First-principles data

When MnCr3Al2B4 in Cm is calculated with PET-OMat-S (machine-learned potential), the unit cell volume is 186.8 Å³ and the number of formula units Z is 2.
When Sr2HfSnO6 in Fm-3m is calculated with r²SCAN, the unit-cell volume is 545.3 Å³, the number of atoms in the cell is 40 and the volume per atom is 13.63 Å³.